With r2SCAN meta-GGA, we obtain for lithium oxalate (space group C2/m, monoclinic) a total spin moment per formula unit of 0.00 μB.
With r2SCAN+D4, we obtain for Bi2AlSe4Br (space group C2/m, monoclinic) a total spin moment per formula unit of 0.00 μB.
With r2SCAN+rVV10, we obtain for KEuPS4 (space group Pnma, orthorhombic) a total spin moment per formula unit of 7.0 μB.
With r2SCAN meta-GGA, we obtain for Zr2TiRh3 (space group P4/mmm, tetragonal) a total spin moment per formula unit of 0.00 μB.
With r2SCAN meta-GGA, we obtain for SrTaSO7 (space group Cm, monoclinic) (remark: the magnetic order is undecided) a total spin moment per formula unit of 0.5 μB.
With DFT-LDA, we obtain for Cr2HfZr2S8 (space group C2/m, monoclinic) (remark: another spin order may be lower) a total spin moment per formula unit of 5.63 μB.
With r2SCAN meta-GGA, we obtain for VCr2H5 (space group P63/mmc, hexagonal) a total spin moment per formula unit of 0.00 μB.
Calculations on Fe5O8 (space group P21/c, monoclinic) with r2SCAN+U yield a total spin moment per formula unit of 0.00 μB.
Calculations on SrSb2V2O9 (space group Aea2, orthorhombic) with PBE+U yield a total spin moment per formula unit of 0.00 μB.
With r2SCAN meta-GGA, we obtain for EuTh(BO3)2 (space group R-3, rhombohedral) (remark: the magnetic order is undecided) a total spin moment per formula unit of 7.0 μB.
Calculations on MgInGaO4 (space group P4122, tetragonal) with r2SCAN meta-GGA yield a total spin moment per formula unit of 0.00 μB.
With DFT-LDA, we obtain for A15 V3Sb (space group Pm-3n, cubic) a total spin moment per formula unit of 0.00 μB.